Simulation summary

Within DFT-r2SCAN, cubic YCu₄Au in #216 is found to have a D_calc of 10.16 g cm⁻³, an energy above the lowest-energy combination of other phases of -17 meV per atom, a cohesive energy Ec of 4.20 eV per atom and a DOS(EF) of 0.55 per eV per atom. Within DFT-r2SCAN, orthorhombic Ta₂Ni₃ in #71 is found to have a D_calc of 13.27 g cm⁻³, an energy above the lowest-energy combination of other phases of 113 meV per atom, a cohesive energy Ec of 6.17 eV per atom and a DOS(EF) of 0.75 per eV per atom. Within DFT-PBE, cubic CeIr₃B in #221 is found to have a D_calc of 15.57 g cm⁻³, an energy above the lowest-energy combination of other phases of 116 meV per atom, a cohesive energy Ec of 7.08 eV per atom and a DOS(EF) of 0.94 per eV per atom. Within DFT-r2SCAN, tetragonal YbFeRuP₂ in #119 is found to have a D_calc of 8.87 g cm⁻³, an energy above the lowest-energy combination of other phases of 39 meV per atom, a cohesive energy Ec of 4.87 eV per atom and a DOS(EF) of 0.52 per eV per atom. Within DFT-r2SCAN, rhombohedral Ca₃Mg₃Sb₄ in #166 is found to have a D_calc of 3.88 g cm⁻³ and a cohesive energy Ec of 3.10 eV per atom. Within DFT-r2SCAN, orthorhombic LiCa₃C₄ in #71 is found to have a D_calc of 2.30 g cm⁻³, an energy above the lowest-energy combination of other phases of 140 meV per atom, a cohesive energy Ec of 4.88 eV per atom and a DOS(EF) of 0.44 per eV per atom. SrAuIn3 in I4mm was studied in DFT-r2SCAN, where its D_calc equals 7.92 g cm⁻³, its energy above the lowest-energy combination of other phases equals -27 meV per atom, its cohesive energy Ec equals 3.05 eV per atom and its DOS(EF) equals 0.38 per eV per atom. hexagonal Zr₃Ni₂PdAl₃ in #189 was studied in DFT-r2SCAN, where its D_calc equals 6.46 g cm⁻³, its energy above the lowest-energy combination of other phases equals 15 meV per atom, its cohesive energy Ec equals 5.29 eV per atom and its DOS(EF) equals 0.42 per eV per atom. rhombohedral LiSbF₆ (lithium hexafluoroantimonate) in #148 was studied in DFT-r2SCAN, where its D_calc equals 3.96 g cm⁻³, its energy above the lowest-energy combination of other phases equals -151 meV per atom and its cohesive energy Ec equals 3.92 eV per atom. Within DFT-r2SCAN, Co3Al3Si4 in Im-3m is found to have a D_calc of 4.73 g cm⁻³, an energy above the lowest-energy combination of other phases of 41 meV per atom, a cohesive energy Ec of 4.71 eV per atom and a DOS(EF) of 0.27 per eV per atom. orthorhombic YCd₃ in #63 was studied in DFT-r2SCAN, where its D_calc equals 7.58 g cm⁻³, its cohesive energy Ec equals 2.16 eV per atom and its DOS(EF) equals 0.438 per eV per atom. Ag3AuS2 in R-3m was studied in r2SCAN+rVV10, where its D_calc equals 6.50 g cm⁻³, its energy above the lowest-energy combination of other phases equals 93 meV per atom and its cohesive energy Ec equals 3.27 eV per atom. When Ag3AuS2 (uytenbogaardtite, R-3c) is measured, the density is 8.45 g/cm³ (calculated from cell, X-ray). monoclinic TlErP₂Se₆ in #4 was studied in r2SCAN+rVV10, where its D_calc equals 5.88 g cm⁻³ and its energy above the lowest-energy combination of other phases equals -29 meV per atom. Within DFT-r2SCAN, Ir2Zn3Sn in Cmcm is found to have a D_calc of 10.91 g cm⁻³, a cohesive energy Ec of 3.84 eV per atom and a DOS(EF) of 0.34 per eV per atom. orthorhombic Li₂Fe₃O₄(AsO₄) in #44 was studied in r2SCAN+U, where its D_calc equals 4.52 g cm⁻³ and its energy above the lowest-energy combination of other phases equals 82 meV per atom. Within DFT-PBEsol, hexagonal tantalum diboride is found to have a D_calc of 12.42 g cm⁻³, an average distance from each atom to its closest neighbor of 1.995 Å, an a of 3.085 Å, a lattice constant c of 3.286 Å and an avg. NN distance at the Ta site (12 neighbors) of 2.423 Å. As measured, it has a density of 12620 kg/m³ (hexagonal) and a = 3.078 Å (hexagonal). cubic GdCu₂In in #225 was studied in DFT-r2SCAN, where its D_calc equals 9.08 g cm⁻³, its energy above the lowest-energy combination of other phases equals 40 meV per atom, its cohesive energy Ec equals 3.88 eV per atom and its DOS(EF) equals 0.34 per eV per atom. monoclinic TlCr₃O₈ in #12 was studied in DFT-r2SCAN, where its D_calc equals 4.45 g cm⁻³ and its cohesive energy Ec equals 4.82 eV per atom. cubic Ba₃Fe₂O₅Br₂ in #199 was studied in r2SCAN+U+rVV10, where its D_calc equals 4.98 g cm⁻³. orthorhombic CuInTeS in #24 was studied in r2SCAN+rVV10, where its D_calc equals 5.58 g cm⁻³, its energy above the lowest-energy combination of other phases equals 47 meV per atom and its cohesive energy Ec equals 3.53 eV per atom. Within r2SCAN+D4, triclinic C₂H₁₁P₂O₂N in #1 is found to have a D_calc of 1.30 g cm⁻³ and an energy above the lowest-energy combination of other phases of 155 meV per atom. Within DFT-r2SCAN, cubic BaSrBiScO₆ in #216 is found to have a D_calc of 6.64 g cm⁻³ and a cohesive energy Ec of 5.37 eV per atom. tetragonal Fe₂O(PO₄) in #109 was studied in r2SCAN+U, where its D_calc equals 4.11 g cm⁻³ and its energy above the lowest-energy combination of other phases equals 3 meV per atom. Experiment gives Fe2O(PO4) (Pnma) a density of 4.18 g/cm³ (single crystal, direct density measurement). Within DFT-r2SCAN, Nb3As in Pm-3n (no spin) is found to have a D_calc of 8.73 g cm⁻³, a cohesive energy Ec of 5.97 eV per atom and a DOS(EF) of 0.36 per eV per atom. Within DFT-r2SCAN, orthorhombic SrPd₅Ge₃ in #63 is found to have a D_calc of 8.42 g cm⁻³, a cohesive energy Ec of 4.40 eV per atom and a DOS(EF) of 0.40 per eV per atom. orthorhombic Fr₂CoO₃ in #63 was studied in r2SCAN+U, where its D_calc equals 6.49 g cm⁻³ and its energy above the lowest-energy combination of other phases equals 17 meV per atom. Within DFT-r2SCAN, tetragonal Fe₂Si₃ in #116 is found to have a D_calc of 5.58 g cm⁻³ and a cohesive energy Ec of 4.84 eV per atom. orthorhombic PbCdSe₂ in #62 was studied in r2SCAN+rVV10, where its D_calc equals 6.85 g cm⁻³, its energy above the lowest-energy combination of other phases equals 55 meV per atom and its cohesive energy Ec equals 3.10 eV per atom. Within r2SCAN+U+rVV10, orthorhombic MnFe₃O₅ in #63 is found to have a D_calc of 5.51 g cm⁻³ and an energy above the lowest-energy combination of other phases of 41 meV per atom. Within r2SCAN+U+rVV10, tetragonal KMnBr₃ in #140 is found to have a D_calc of 3.82 g cm⁻³ and an energy above the lowest-energy combination of other phases of 34 meV per atom. Measurements on KMnBr3 (NH4CdCl3 type, Pnma) find a density of 3.85 g/cm³ (powder, 298 K, pycnometry). Within DFT-r2SCAN, tetragonal BaLa₂MgO₅ in #140 is found to have a D_calc of 6.21 g cm⁻³, an energy above the lowest-energy combination of other phases of 28 meV per atom and a cohesive energy Ec of 6.17 eV per atom. tetragonal SrHI (strontium hydride iodide) in #129 was studied in r2SCAN+rVV10, where its D_calc equals 4.61 g cm⁻³ and its cohesive energy Ec equals 3.30 eV per atom. Experimentally, it has a density of 4.43 g/cm³ (PbClF type, 298 K).